crystal	space group	system	functional	remark	result
CaAu3Zn2	Cmcm	-	r²SCAN	-	bare plasma frequency ωpl 4.61 eV; RMS Fermi velocity 7.29 ×10⁵ m/s; ρ·λ 17.8 ×10⁻¹⁶ Ω m²; minimum unscreened plasma frequency 3.78 eV; maximum plasma frequency 5.39 eV; product of resistivity and electron mean free path along the most favourable axis 13.7 ×10⁻¹⁶ Ω m²
CaYCuSe2S	Cmcm	(011) facet, top layer Cu, then Se	r²SCAN	-	ESS − EV (filled surface states) 0.59 eV; mean of the two principal surface stresses (tension positive) 1.0 N/m
barium indium molybdenum oxide (Ba3In2MoO9)	Immm	absolute temperature 300 K	r²SCAN	-	κL,a 2.4 W/m-K; lattice thermal conductivity along [010] 2.6 W/m-K; κ_lat (c axis) 2.2 W/m-K
gallium aluminum antimonide (GaAl4Sb5)	Imm2	-	r2SCAN+rVV10 and r2SCAN	signs depend on the cell's orientation	piezoelectric stress coefficient e15 -0.11 C/m2; piezoelectric stress coefficient e24 0.11 C/m2; piezoelectric stress coefficient e31 -0.11 C/m2; piezoelectric stress coefficient e32 0.11 C/m2; piezoelectric stress coefficient e33 0.00 C/m2